First-principles data

At the HSE06 hybrid DFT level, Cl6 Te4 U1 (space group C2/m, no. 12) shows a calculated minimum direct band gap of 0.91 eV.
At the r2SCAN meta-GGA level, a neutral N vacancy (V_N) (site 2 of 6) in Al1 B2 N3 (space group Pm, no. 6) (48-atom host supercell) shows a net spin magnetization integrated over the cell of 1 Bohr magnetons and a maximum site-projected spin moment of 0.121 Bohr magnetons.
At the PET-MAD-S 1.6 (machine-learned potential) level, Nb2Mo2CN3 (space group P3m1) (remark: without LO-TO splitting) shows a highest phonon wavenumber at q = 0 (without LO–TO splitting) of 649 cm⁻¹.
At the DFT-LDA level, RuPt (space group P4/mmm) shows an average volume per atom of 13.9 Å³/atom.
At the r2SCAN meta-GGA level, Ca1 N2 Sn1 Zn1 (space group P4/nmm, no. 129) shows an average volume per atom of 18.0 Å³/atom.
According to G0W0 from r²SCAN, F2 Sr2 Te1 (space group I4/mmm, no. 139) has a calculated direct–fundamental quasiparticle gap difference (G₀W₀, electron–hole interaction neglected) of 0.39 eV.
At the r²SCAN + spin-orbit coupling level, free holes in Cs1 S2 Tm1 (space group R-3m, no. 166) shows a max. power factor/τ (T = 300 K) of 7.5 ×10¹⁰ W/(m K² s), a max. power factor/τ (T = 600 K) of 27 ×10¹⁰ W/(m K² s) and a max. power factor/τ (T = 900 K) of 49 ×10¹⁰ W/(m K² s).
At the PET-OMat-S (machine-learned potential) level, InTi2Mo (space group P4/mmm) shows an average volume per atom of 17.7 Å³/atom.
According to r2SCAN meta-GGA, Cr5 Ga2 Ti1 (space group P-4m2, no. 115) (temp. 300 K) has a wavenumber below which modes carry 50% of the heat in a polycrystal with 100 nm grains of 120 cm⁻¹ and a wavenumber below which modes carry 90% of the heat in a polycrystal with 100 nm grains of 212 cm⁻¹.
According to r2SCAN meta-GGA, Ni12 Sc2 Si7 (space group P-3, no. 147) has an absorptive part ε_2 of the interband dielectric function averaged from 800 to 2500 nm of 45.
According to HSE06 hybrid DFT, the (112) surface of HfZr3O8 (space group P-1) (ending in 2 O over 2 O and 2 O, from the bulk band edges) has a CBM depth below vacuum of 2.56 eV.
According to r2SCAN meta-GGA, La4 O9 Zn3 (space group Pnma, no. 62) has an a-axis hole mass m_h,a of 0.49 m₀ and a m*_h,∥c of 0.57 m₀.
At the r2SCAN meta-GGA level, In1 Mg1 Mn1 S4 (space group Imma, no. 74) shows a g(E_F) of 0.17 per eV per atom.
At the r2SCAN meta-GGA level, ordered Mg0.5Cd0.5O (space group I-42d, no. 122) shows an E_hull of 111 meV atom⁻¹, a cohesive energy per atom of 4.12 eV per atom and a density ρ of 5.06 g/cc.
According to r2SCAN meta-GGA, Hf4 In5 Ru2 (space group P2/m, no. 10) has a nearest-neighbour Hf–Ru distance of 2.63 Å, a nearest-neighbour Ru–In distance of 2.83 Å and a first-neighbor distance r(In–In) of 3.00 Å.
At the r2SCAN meta-GGA level, P3 Pd4 Zr3 (space group Pnma, no. 62) (remark: metallic, and in good metals electrons carry most of the heat) shows a K/G of 2.36, a v_l of 5.79 km s⁻¹, a speed of sound (transverse waves) of 3.01 km s⁻¹, a Debye sound velocity v_D of 3.37 km s⁻¹, a Debye temperature θ_D of 400 K and a theoretical minimum κ_L of 1.0 W/(m K).